Computed values

With r²SCAN+rVV10, we obtain for trigonal LiNpI6 (P-31m, no. 162) a magnitude of the I quadrupole coupling constant of 339 MHz and a highest I NQR frequency of 99.2 MHz.
Calculations on tetragonal TaPd2Zn (P4/mmm, no. 123) with r2SCAN yield a magnitude of the Pd quadrupole coupling constant of 3.31 MHz, a highest Pd NQR frequency of 0.994 MHz, a Vzz at the Zn nucleus of -0.17 ×10²¹ V/m², an EFG asymmetry parameter η at the Zn site of 0.00, a magnitude of the Zn quadrupole coupling constant of 0.488 MHz and a highest Zn NQR frequency of 0.146 MHz.
Calculations on tetragonal ZnInSb2 (I-42d, no. 122) with r²SCAN+rVV10 yield a magnitude of the In quadrupole coupling constant of 4.29 MHz, a highest In NQR frequency of 0.715 MHz, a Vzz at the Sb nucleus of -6.79 ×10²¹ V/m², an EFG asymmetry parameter η at the Sb site of 0.65, a magnitude of the Sb quadrupole coupling constant of 89.1 MHz and a highest Sb NQR frequency of 25.0 MHz.
Calculations on monoclinic KVS3 (P21/m, no. 11) with r²SCAN+rVV10 yield a magnitude of the V quadrupole coupling constant of 1.73 MHz and a highest V NQR frequency of 0.332 MHz.
Calculations on CaPdPt (Imma) with r2SCAN yield a magnitude of the Pd quadrupole coupling constant of 180 MHz and a highest Pd NQR frequency of 53.7 MHz.
With r²SCAN+U, we obtain for LiLuCu2F8 (I422) a magnitude of the Lu quadrupole coupling constant of 778 MHz, a highest Lu NQR frequency of 167 MHz, a Vzz at the Cu nucleus of -17.6 ×10²¹ V/m², an EFG asymmetry parameter η at the Cu site of 0.02, a magnitude of the Cu quadrupole coupling constant of 93.4 MHz and a highest Cu NQR frequency of 46.7 MHz.
With r2SCAN, we obtain for Ca2Pd5Ga4 (Fmmm) a magnitude of the Ga quadrupole coupling constant of 37.4 MHz and a highest Ga NQR frequency of 19.4 MHz.
Calculations on Ta3CoAl2N (Fd-3m) with r2SCAN yield a magnitude of the Co quadrupole coupling constant of 47.2 MHz, a highest Co NQR frequency of 10.1 MHz, a Vzz at the Al nucleus of 0.50 ×10²¹ V/m², an EFG asymmetry parameter η at the Al site of 0.07, a magnitude of the Al quadrupole coupling constant of 1.78 MHz and a highest Al NQR frequency of 0.532 MHz.
Calculations on orthorhombic VMoRuPt (Pmmm, no. 47) with r2SCAN yield a magnitude of the Mo quadrupole coupling constant of 0.652 MHz, a highest Mo NQR frequency of 0.189 MHz, a Vzz at the Ru nucleus of 2.64 ×10²¹ V/m², an EFG asymmetry parameter η at the Ru site of 0.69, a magnitude of the Ru quadrupole coupling constant of 29.4 MHz and a highest Ru NQR frequency of 8.19 MHz.
Calculations on RbBSe3 (P21/c) with r²SCAN+rVV10 yield a magnitude of the B quadrupole coupling constant of 0.316 MHz and a highest B NQR frequency of 0.159 MHz.
With r²SCAN+U, we obtain for cubic Rb2PuBr6 (Fm-3m, no. 225) a magnitude of the Br quadrupole coupling constant of 65.4 MHz and a highest Br NQR frequency of 32.8 MHz.
Calculations on orthorhombic CsGdHgTe3 (Cmcm, no. 63) with r²SCAN+rVV10 yield a magnitude of the Gd quadrupole coupling constant of 215 MHz and a highest Gd NQR frequency of 109 MHz.
Calculations on orthorhombic Cu2OF2 (Fddd, no. 70) with r²SCAN+U yield a magnitude of the O quadrupole coupling constant of 2.69 MHz, a highest O NQR frequency of 0.807 MHz, a Vzz at the F nucleus of -8.46 ×10²¹ V/m² and an EFG asymmetry parameter η at the F site of 0.32.
With r2SCAN, we obtain for monoclinic TiV6Al2 (C2/m, no. 12) a magnitude of the Al quadrupole coupling constant of 3.50 MHz and a highest Al NQR frequency of 1.02 MHz.
With r²SCAN+U+rVV10, we obtain for monoclinic CrXeF6 (P21/c, no. 14) a magnitude of the Xe quadrupole coupling constant of 691 MHz and a highest Xe NQR frequency of 346 MHz.
Calculations on rhombohedral Zr2GaAl3 (R-3m, no. 166) with r2SCAN yield a magnitude of the Ga quadrupole coupling constant of 6.71 MHz, a highest Ga NQR frequency of 3.36 MHz, a Vzz at the Al nucleus of 1.19 ×10²¹ V/m², an EFG asymmetry parameter η at the Al site of 0.38, a magnitude of the Al quadrupole coupling constant of 4.20 MHz and a highest Al NQR frequency of 1.23 MHz.